{"compound": "orthorhombic CrNb2CN2", "space_group": "Immm", "method": "AM05", "remark": "another spin order may be lower", "net moment [μB/formula unit]": 1.94}